Computed values

intermetallic ScNi₅ in P6/mmm
functional: r2SCAN
maximum local moment m_max: 0.52 Bohr magnetons
saturation magnetisation μ_0M_s: 0.30 T
absolute spin polarisation at the Fermi level: 51 %
lowest energy among non-FM spin configurations, referenced to FM: 24 meV per magnetic atom

nickel platinum boride Ni₈Pt₈B in I4/mmm
functional: r2SCAN
maximum local moment m_max: 0.99 Bohr magnetons
saturation magnetisation μ_0M_s: 0.45 T
absolute spin polarisation at the Fermi level: 49 %
lowest energy among non-FM spin configurations, referenced to FM: 35 meV per magnetic atom

BaLa₇Ti₈Sb₈O₄₈ in C2
functional: r²SCANh
remark: the magnetic order is undecided
maximum local moment m_max: 0.26 Bohr magnetons
saturation magnetisation μ_0M_s: 0.01 T

MnSiAs₂O₆ in P-1
functional: r²SCAN+U
maximum local moment m_max: 4.07 Bohr magnetons
saturation magnetisation μ_0M_s: 0.00 T
lowest energy among non-FM spin configurations, referenced to FM: -51 meV per magnetic atom

vanadium nickel phosphide VNi₃P₃ in Cm
functional: r²SCAN+rVV10
remark: the magnetic order is undecided
maximum local moment m_max: 0.41 Bohr magnetons
saturation magnetisation μ_0M_s: 0.00 T
absolute spin polarisation at the Fermi level: 0.00 %
lowest energy among non-FM spin configurations, referenced to FM: -1 meV per magnetic atom

strontium indium ruthenium oxide SrIn₂RuO₆ in R3
functional: r2SCAN
remark: the magnetic order is undecided
maximum local moment m_max: 1.36 Bohr magnetons
saturation magnetisation μ_0M_s: 0.19 T
absolute spin polarisation at the Fermi level: 97 %
lowest energy among non-FM spin configurations, referenced to FM: 0.0 meV per magnetic atom

CaMnSiO₅ in C2/c
functional: r2SCAN
maximum local moment m_max: 2.34 Bohr magnetons
saturation magnetisation μ_0M_s: 0.00 T
lowest energy among non-FM spin configurations, referenced to FM: -48.2 meV per magnetic atom

Gd7Sc8VO16 in R-3m
functional: r2SCAN
remark: the magnetic order is undecided
maximum local moment m_max: 6.87 Bohr magnetons
saturation magnetisation μ_0M_s: 0.09 T
absolute spin polarisation at the Fermi level: 42 %
lowest energy among non-FM spin configurations, referenced to FM: -12 meV per magnetic atom

CaCu₃Ni₂W₂O₁₂ in Pn-3
functional: r2SCAN
maximum local moment m_max: 1.65 Bohr magnetons
saturation magnetisation μ_0M_s: 0.00 T
lowest energy among non-FM spin configurations, referenced to FM: -5 meV per magnetic atom

SrCuS2O6 in P21/c
functional: r2SCAN
remark: the magnetic order is undecided
maximum local moment m_max: 0.56 Bohr magnetons
saturation magnetisation μ_0M_s: 0.08 T
lowest energy among non-FM spin configurations, referenced to FM: 0.0 meV per magnetic atom

GaCrGeS₅ in P3m1
functional: r²SCAN+rVV10
remark: the magnetic order is undecided
maximum local moment m_max: 2.58 Bohr magnetons
saturation magnetisation μ_0M_s: 0.16 T
absolute spin polarisation at the Fermi level: 65 %
lowest energy among non-FM spin configurations, referenced to FM: 0.0 meV per magnetic atom

Fe7Al(PO4)8 in P1
functional: r²SCAN+U
remark: the magnetic order is undecided
maximum local moment m_max: 3.86 Bohr magnetons
saturation magnetisation μ_0M_s: 0.08 T
lowest energy among non-FM spin configurations, referenced to FM: -14 meV per magnetic atom

intermetallic Fe₄Co₃Ni in Im-3m
functional: r2SCAN
maximum local moment m_max: 3.09 Bohr magnetons
saturation magnetisation μ_0M_s: 2.35 T
absolute spin polarisation at the Fermi level: 67 %
lowest energy among non-FM spin configurations, referenced to FM: 176 meV per magnetic atom

lanthanum cobalt oxide LaCoO₃ in C2/c
functional: HSE06
maximum local moment m_max: 3.02 Bohr magnetons
saturation magnetisation μ_0M_s: 0.41 T
experiment: LaCoO3 (phase not stated): saturation moment per atom = 0.12 μB (10 K, tensile-strained epitaxial film on LSAT(110), magnetization curve)

iron chromium selenide FeCr₂Se₄ in C2/m
functional: r2SCAN
maximum local moment m_max: 3.40 Bohr magnetons
saturation magnetisation μ_0M_s: 0.00 T
lowest energy among non-FM spin configurations, referenced to FM: -25 meV per magnetic atom
experiment: ordered moment = 3.4 μB (monoclinic, for Fe, neutron diffraction)

calcium magnesium manganese nitride CaMgMnN₂ in P3m1
functional: r2SCAN
maximum local moment m_max: 3.64 Bohr magnetons
saturation magnetisation μ_0M_s: 0.00 T
lowest energy among non-FM spin configurations, referenced to FM: -271 meV per magnetic atom

vanadium sulfide VS₂ in I-4m2
functional: r2SCAN
maximum local moment m_max: 1.04 Bohr magnetons
saturation magnetisation μ_0M_s: 0.21 T
absolute spin polarisation at the Fermi level: 100 %
lowest energy among non-FM spin configurations, referenced to FM: 25 meV per magnetic atom

manganese cobalt silicide Mn₃Co₄Si in I4/mmm
functional: r2SCAN
maximum local moment m_max: 3.13 Bohr magnetons
saturation magnetisation μ_0M_s: 1.70 T
absolute spin polarisation at the Fermi level: 100 %
lowest energy among non-FM spin configurations, referenced to FM: 107 meV per magnetic atom

D019 WCo₃
functional: r2SCAN
maximum local moment m_max: 1.13 Bohr magnetons
saturation magnetisation μ_0M_s: 0.00 T
absolute spin polarisation at the Fermi level: 0.00 %
lowest energy among non-FM spin configurations, referenced to FM: -24 meV per magnetic atom

ruthenium iridium oxide RuIr₂O₆ in P4₂/mnm
functional: r2SCAN
maximum local moment m_max: 0.55 Bohr magnetons
saturation magnetisation μ_0M_s: 0.03 T
absolute spin polarisation at the Fermi level: 3 %
lowest energy among non-FM spin configurations, referenced to FM: 15 meV per magnetic atom

calcium iridium oxide Ca₅Ir₃O₁₂ in P-62m
functional: r2SCAN
remark: the magnetic order is undecided
maximum local moment m_max: 0.73 Bohr magnetons
saturation magnetisation μ_0M_s: 0.08 T
absolute spin polarisation at the Fermi level: 35 %
lowest energy among non-FM spin configurations, referenced to FM: -9 meV per magnetic atom

Mn₂HSBr in I4mm
functional: r²SCAN+rVV10
maximum local moment m_max: 3.70 Bohr magnetons
saturation magnetisation μ_0M_s: 0.00 T
lowest energy among non-FM spin configurations, referenced to FM: -374 meV per magnetic atom

gold neptunium nitride AuNpN in P4/nmm
functional: r2SCAN
maximum local moment m_max: 2.63 Bohr magnetons
saturation magnetisation μ_0M_s: 0.64 T
absolute spin polarisation at the Fermi level: 89 %
lowest energy among non-FM spin configurations, referenced to FM: 85 meV per magnetic atom

Sr₂CoMnSi₂O₁₀ in P2₁/c
functional: r2SCAN
maximum local moment m_max: 2.36 Bohr magnetons
saturation magnetisation μ_0M_s: 0.00 T
lowest energy among non-FM spin configurations, referenced to FM: -66 meV per magnetic atom